Simulation summary

Calculations on a substitutional N impurity at the O site in BC18O2F15 (P-1) with the study of a defect (r2SCAN+rVV10, against HSE06's band edges) yield a defect's formation energy in mid-gap, under the growth that favours it of 2.26 eV.
With the study of a defect (r2SCAN, against HSE06's band edges), we obtain for a native Zn interstitial in Zn3TeS2 (Cc) a defect's formation energy in mid-gap, under the growth that favours it of 2.08 eV and an interstitial's formation energy in mid-gap, from its element of 2.08 eV.
Calculations on a substitutional As impurity at the Te site in ZnCd7Te8 (F-43m) with the study of a defect (r2SCAN+rVV10, against HSE06's band edges) yield a defect's formation energy in mid-gap, under the growth that favours it of 0.47 eV.
Calculations on Cu on Mg's site in NiAs-type MgTe (P63/mmc) with the study of a defect (r2SCAN+rVV10, against HSE06's band edges, with one trapped carrier's self-interaction removed) yield a defect's formation energy in mid-gap, under the growth that favours it of 0.74 eV.
With the study of a defect (r2SCAN, against HSE06's band edges, with one trapped carrier's self-interaction removed), we obtain for a substitutional Zn impurity at the Si site in α-Si3N4 (P31c) a defect's formation energy in mid-gap, under the growth that favours it of 1.95 eV.
With the study of a defect (r2SCAN, against HSE06's band edges), we obtain for a substitutional Cd impurity at the La site in WMgLaTlO6 (P21/m) a defect's formation energy in mid-gap, under the growth that favours it of 0.83 eV.
With the study of a defect (r2SCAN, against HSE06's band edges), we obtain for interstitial H in BSb (F-43m) a defect's formation energy in mid-gap, under the growth that favours it of 2.49 eV.
Calculations on a native Ga interstitial in GaIn3O6 (Ia-3) with the study of a defect (r2SCAN, against HSE06's band edges) yield a defect's formation energy in mid-gap, under the growth that favours it of -0.43 eV and an interstitial's formation energy in mid-gap, from its element of -1.05 eV.
Calculations on interstitial Cl in MgHfO3 (R-3) with the study of a defect (r2SCAN, against HSE06's band edges, with one trapped carrier's self-interaction removed) yield a defect's formation energy in mid-gap, under the growth that favours it of 4.80 eV and a mid-gap cost of interstitial Cl from its element of 3.60 eV.
Calculations on a substitutional Na impurity at the Cd site in Cd4MgTe5 (I-4m2) with the study of a defect (r2SCAN+rVV10, against HSE06's band edges, with one trapped carrier's self-interaction removed) yield a defect's formation energy in mid-gap, under the growth that favours it of 0.52 eV.
With the study of a defect (r2SCAN+rVV10, against HSE06's band edges), we obtain for a H interstitial in TbTeBr (Pmmn) a defect's formation energy in mid-gap, under the growth that favours it of 1.59 eV.
With the study of a defect (r2SCAN, against HSE06's band edges), we obtain for interstitial H in Cu3Cd2Zn2Al3Te8Se2 (C2) a defect's formation energy in mid-gap, under the growth that favours it of 1.54 eV.